Simulation summary

## ordered W₀.₅Mo₀.₅S₂ (No. 187), start: r²SCAN
derived from G0W0 from r2SCAN results
distance of the one-shot GW band gap from 1.7 eV: 0.01 eV